* Fe2MnAl [P4mm]: r²SCAN energy above hull 51 meV/atom, cohesive energy 4.17 eV/atom, states at Fermi level 0.67 per eV per atom, unenhanced Sommerfeld coefficient 6.32 mJ/(mol K²), density 6.30 g/cm³
* β-O₃Te, at p = 4 GPa: PET-OMAD-S (machine-learned potential) lowest optical phonon at the zone centre (negative if imaginary) 168.6 cm⁻¹, mean linear thermal expansion coefficient at 300 K 7.700 10⁻⁶/K, thermal expansion coefficient across the c axis at 300 K 8.038 10⁻⁶/K, thermal expansion coefficient along the c axis at 300 K 7.025 10⁻⁶/K, mean Grüneisen parameter at 300 K 0.952, heat capacity at constant pressure at 300 K 73.88 J/(mol K)
* BCV₂ [No. 38]: PBEsol+DMFT electronic heat capacity coefficient γ 6.080 mJ/(mol K²)
* CuPdSe [C2/m]: r²SCAN energy above hull 107 meV/atom, cohesive energy 3.67 eV/atom, states at Fermi level 0.50 per eV per atom, unenhanced Sommerfeld coefficient 3.57 mJ/(mol K²), density 8.32 g/cm³
* Pt₂Si₄Y₃ [No. 12]: r²SCAN energy above hull 9 meV/atom, cohesive energy 5.86 eV/atom, states at Fermi level 0.40 per eV per atom, unenhanced Sommerfeld coefficient 8.46 mJ/(mol K²), density 7.20 g/cm³, formation energy with spin-orbit coupling -1.144 eV/atom
* Ni2IrPt [P4/mmm]: r²SCAN energy above hull 36 meV/atom, cohesive energy 5.57 eV/atom, states at Fermi level 0.76 per eV per atom, unenhanced Sommerfeld coefficient 7.20 mJ/(mol K²), density 16.39 g/cm³, formation energy with spin-orbit coupling -0.045 eV/atom
* Al₄O₁₂Si₃ [No. 122]: r2SCAN, harmonic ratio of the lowest phonon gap's upper edge to its lower (1 if there is no gap) by r2SCAN 1.16, zero-point energy by r2SCAN 99.6 meV per atom, vibrational entropy at 298 K by r2SCAN 200 J/(mol K)
* La3Ga3Al2 [Cmcm]: r²SCAN energy above hull 46 meV/atom, cohesive energy 4.08 eV/atom, states at Fermi level 0.59 per eV per atom, unenhanced Sommerfeld coefficient 11.04 mJ/(mol K²), density 5.51 g/cm³
* CuRuZr₃ [No. 63]: r²SCAN energy above hull 49 meV/atom, cohesive energy 5.77 eV/atom, states at Fermi level 0.82 per eV per atom, unenhanced Sommerfeld coefficient 9.70 mJ/(mol K²), density 7.87 g/cm³
* Al₄Ti₅W [No. 123]: r²SCAN energy above hull 67 meV/atom, cohesive energy 4.89 eV/atom, states at Fermi level 0.52 per eV per atom, unenhanced Sommerfeld coefficient 12.3 mJ/(mol K²), density 5.48 g/cm³, formation energy with spin-orbit coupling -0.312 eV/atom
* IrMg₂Zr [No. 216]: r²SCAN energy above hull 87 meV/atom, cohesive energy 4.49 eV/atom, states at Fermi level 1.30 per eV per atom, unenhanced Sommerfeld coefficient 12.24 mJ/(mol K²), density 7.75 g/cm³, formation energy with spin-orbit coupling -0.425 eV/atom
* Cs2Pd2NpS4 [C2/m]: r2SCAN+rVV10 energy above hull 60 meV/atom, cohesive energy 4.32 eV/atom, states at Fermi level 0.30 per eV per atom, unenhanced Sommerfeld coefficient 6.30 mJ/(mol K²), density 6.06 g/cm³, formation energy with spin-orbit coupling -1.237 eV/atom
* In₃Mg₆Ni [No. 58]: r²SCAN energy above hull 95 meV/atom, cohesive energy 2.27 eV/atom, states at Fermi level 0.36 per eV per atom, unenhanced Sommerfeld coefficient 8.5 mJ/(mol K²), density 4.23 g/cm³
* TaNi6Sn [P4/mmm]: r²SCAN energy above hull 6 meV/atom, cohesive energy 5.13 eV/atom, states at Fermi level 0.51 per eV per atom, unenhanced Sommerfeld coefficient 9.60 mJ/(mol K²), density 11.02 g/cm³, formation energy with spin-orbit coupling -0.240 eV/atom
* B₂CrZr [No. 38]: r²SCAN energy above hull 276 meV/atom, cohesive energy 5.91 eV/atom, states at Fermi level 0.09 per eV per atom, unenhanced Sommerfeld coefficient 0.80 mJ/(mol K²), density 6.31 g/cm³
* ordered Ba₀.₅Ca₀.₅LaOF₃ [No. 51]: r2SCAN, quasi-harmonic to first order, at constant pressure, with the electrons' part, if any heat capacity at constant pressure at 300 K by r2SCAN 138.0 J/(mol K)
* Hf2CrMn3 [R-3m]: PBEsol+DMFT electronic heat capacity coefficient γ 35.586 mJ/(mol K²)
* CaCu₄Si₂ [No. 140]: r²SCAN energy above hull 36 meV/atom, cohesive energy 4.13 eV/atom, states at Fermi level 0.26 per eV per atom, unenhanced Sommerfeld coefficient 4.34 mJ/(mol K²), density 5.70 g/cm³
* ScMg4Pd5 [P4/mmm]: r²SCAN energy above hull 5 meV/atom, cohesive energy 3.90 eV/atom, states at Fermi level 0.39 per eV per atom, unenhanced Sommerfeld coefficient 9.2 mJ/(mol K²), density 6.92 g/cm³
* CoRhTa [No. 194]: PBEsol+DMFT electronic heat capacity coefficient γ 8.913 mJ/(mol K²)
* Fe3PdC [Pm-3m]: PBEsol+DMFT electronic heat capacity coefficient γ 101.65 mJ/(mol K²)
* AlNiRuTi [No. 99]: GGA-PBEsol entropy at 298.15 K 105.88 J/(mol K)
* Ca3Zr2SnN6 [C2/m]: r²SCAN isochoric heat capacity (50 K) 28 J/(mol K), isochoric heat capacity (100 K) 92 J/(mol K), isochoric heat capacity (200 K) 193 J/(mol K), isochoric heat capacity (298 K) 240 J/(mol K), isochoric heat capacity (600 K) 282 J/(mol K), isochoric heat capacity (1000 K) 293 J/(mol K)
* GaNi₆Sc₁₂ [No. 204]: r²SCAN energy above hull 23 meV/atom, cohesive energy 4.54 eV/atom, states at Fermi level 0.88 per eV per atom, unenhanced Sommerfeld coefficient 39.3 mJ/(mol K²), density 4.45 g/cm³
* AlIrO₆Rh [No. 163]: r²SCAN energy above hull 94 meV/atom, cohesive energy 5.17 eV/atom, states at Fermi level 0.22 per eV per atom, unenhanced Sommerfeld coefficient 4.59 mJ/(mol K²), density 7.85 g/cm³, formation energy with spin-orbit coupling -1.495 eV/atom
* ordered Ta₀.₇₅Nb₀.₂₅ [No. 63]: PBEsol+DMFT electronic heat capacity coefficient γ 3.587 mJ/(mol K²)
* Be₃Ge₃Mn₄O₁₂S [No. 218]: r2SCAN+U vibrational entropy (50 K) 25 J/(mol K), vibrational entropy (100 K) 99 J/(mol K), vibrational entropy (200 K) 262 J/(mol K), vibrational entropy (298 K) 402 J/(mol K), vibrational entropy (600 K) 727 J/(mol K), vibrational entropy (1000 K) 1000 J/(mol K)
* AgMnS₄Ti [No. 74]: r²SCAN energy above hull 3 meV/atom, cohesive energy 4.22 eV/atom, states at Fermi level 0.23 per eV per atom, unenhanced Sommerfeld coefficient 3.71 mJ/(mol K²), density 4.13 g/cm³
* Al₂FeHf₂Ir₂Ni [No. 115]: r²SCAN energy above hull 27 meV/atom, cohesive energy 6.22 eV/atom, states at Fermi level 0.37 per eV per atom, unenhanced Sommerfeld coefficient 6.96 mJ/(mol K²), density 12.77 g/cm³, formation energy with spin-orbit coupling -0.787 eV/atom
* Y4SiSbTe2 [P2/m]: r2SCAN+rVV10 energy above hull 11 meV/atom, cohesive energy 5.19 eV/atom, states at Fermi level 0.26 per eV per atom, unenhanced Sommerfeld coefficient 4.88 mJ/(mol K²), density 5.57 g/cm³, formation energy with spin-orbit coupling -1.435 eV/atom
* HfIr₄NbZn₂ [No. 123]: PBEsol+DMFT electronic heat capacity coefficient γ 5.504 mJ/(mol K²)
* Ag₂O₃Si [No. 19]: r²SCAN vibrational entropy (50 K) 23.4 J/(mol K), vibrational entropy (100 K) 57.0 J/(mol K), vibrational entropy (200 K) 111.6 J/(mol K), vibrational entropy (298 K) 153.0 J/(mol K), vibrational entropy (600 K) 240.6 J/(mol K), vibrational entropy (1000 K) 312.0 J/(mol K); vs lab value: standard entropy 177.49 J/(mol K)